DFT (PBEsol) gives Al<sub>6</sub>CuRh in Cmmm a unit cell volume of 236.4 Å³ and a number of formula units Z of 2.
rVV10 predicts that niobium ditelluride in P-6m2 has a cell volume of 333.6 Å³ and a number of atoms in the cell of 12.
DFT (PBEsol) predicts that Zn<sub>3</sub>PdRh<sub>2</sub> in P4/mmm has a unit-cell volume of 79.79 Å³ and a number of atoms in the cell of 6.
SevenNet-0 (machine-learned potential) predicts that ordered Sn<sub>0.5</sub>Ge<sub>0.25</sub>Si<sub>0.25</sub> in Pmm2 (remark: doubtful: it relaxed to a cell whose proportions differ from the given one's by over 8%) has a unit cell volume of 113.2 Å³, a number of atoms in the cell of 4 and a volume per atom of 28.29 Å³.
LDA+U predicts that ordered PbZr<sub>0.5</sub>Ti<sub>0.5</sub>O<sub>3</sub> in P4mm has a unit-cell volume (10 atoms) of 132.0 Å³ and a volume per atom of 13.20 Å³.
PBE+D3 gives KSb in P2<sub>1</sub>/c a conventional cell volume of 589.4 Å³ and a number of atoms in the cell of 16.
HSE06 hybrid DFT gives Nb<sub>2</sub>Ti in Cmcm a volume of the conventional unit cell of 210.1 Å³, a number of formula units Z of 4 and a volume per atom of 17.51 Å³.
DFT (PBEsol) predicts that Mo<sub>2</sub>UO<sub>6</sub> in C2/m has a cell volume V (Z = 2) of 227.9 Å³.
r2SCAN+U gives Mn2IrO6 in C2/m a unit cell volume of 185.6 Å³ and a number of formula units Z of 2.
r2SCAN meta-GGA predicts that Hf<sub>3</sub>Ge<sub>2</sub> in P4/mbm has a unit-cell volume of 187.5 Å³ and a number of formula units Z of 2.
DFT-LDA predicts that bcc cesium has a cell volume V (2 atoms) of 151.5 Å³.
PBEsol+U predicts that Ti<sub>2</sub>N<sub>2</sub>O in I4/mmm has a volume of the conventional unit cell of 147.4 Å³ and a number of atoms in the cell of 10.
r2SCAN+rVV10 predicts that ZnHg<sub>2</sub>TeSe<sub>2</sub> in Cmc2<sub>1</sub> has a unit cell volume of 684.2 Å³ and a number of formula units Z of 4.
HSE06+D3 predicts that C<sub>4</sub>H<sub>5</sub>N<sub>3</sub>O<sub>2</sub> in P1 has a cell volume of 133.9 Å³, a number of formula units Z of 1 and a volume per atom of 9.567 Å³.
r2SCAN+U predicts that MnSbO4 in Pnc2 has a unit-cell volume (12 atoms) of 130.8 Å³.
r2SCAN meta-GGA gives CuYS<sub>2</sub> in C2/m a unit cell volume of 328.3 Å³, a number of atoms in the cell of 16 and a volume per atom of 20.52 Å³.
r2SCAN+rVV10 predicts that SnMgF<sub>4</sub> in C2 has a conventional cell volume of 329.0 Å³, a number of atoms in the cell of 24 and a volume per atom of 13.71 Å³.
GFN1-xTB (tight binding) gives Si<sub>15</sub>C in Amm2 a unit cell volume of 651.1 Å³ and a number of formula units Z of 2.
DFT (PBEsol) gives GaPtLa<sub>2</sub> in P2<sub>1</sub>/m a unit cell volume (8 atoms) of 204.9 Å³.
mBEEF predicts that InFeMn<sub>2</sub> in F-43m (remark: not the ground state) has a cell volume V of 253.0 Å³, a number of atoms in the cell of 16 and a volume per atom of 15.81 Å³.
r2SCAN meta-GGA predicts that CdAu<sub>5</sub>Si in Cm has a unit cell volume (Z = 2) of 252.6 Å³ and a volume per atom of 18.04 Å³.
PET-MAD-S 1.6 (machine-learned potential) predicts that RhW<sub>2</sub>Ta<sub>3</sub> in P4/mmm has a unit-cell volume of 98.93 Å³ and a number of formula units Z of 1.
DFT (PBEsol) gives ordered Zr<sub>0.5</sub>Ti<sub>0.5</sub>N in C2/m a unit cell volume (24 atoms) of 254.4 Å³.
r2SCAN+rVV10 predicts that Cd3SnP2S2 in Pmc21 has a unit cell volume of 402.1 Å³ and a number of atoms in the cell of 16.
r2SCAN meta-GGA predicts that ZnCuSc in P-62m has a cell volume V (Z = 3) of 144.5 Å³ and a volume per atom of 16.06 Å³.
GFN1-xTB (tight binding) gives TiIr7 in Fm-3m a unit cell volume of 478.7 Å³ and a number of atoms in the cell of 32.
r2SCAN meta-GGA gives U3P3S in P21/m a unit cell volume of 306.6 Å³ and a number of formula units Z of 2.
PET-MAD-S 1.6+D3(BJ) (machine-learned potential) gives Bi<sub>2</sub>Sb<sub>2</sub>SeS<sub>3</sub>Te<sub>2</sub> in Pm a volume of the unit cell of 283.0 Å³ and a number of formula units Z of 1.
HSE06 hybrid DFT gives Al<sub>3</sub>Zn<sub>3</sub>Ag<sub>2</sub> in R32 a unit cell volume (hexagonal axes, 24 atoms) of 390.9 Å³.
DFT (PBE) predicts that Mo<sub>2</sub>WTaN<sub>4</sub> in Pmm2 has a conventional cell volume of 83.50 Å³ and a number of formula units Z of 1.
HSE06+D3 gives AlHg<sub>2</sub>AgSe<sub>4</sub> in I-42m a unit cell volume (16 atoms) of 413.4 Å³.
SevenNet-l3i5 (machine-learned potential) predicts that titanium orthosilicate in Cmmm has a cell volume V of 112.0 Å³ and a number of atoms in the cell of 12.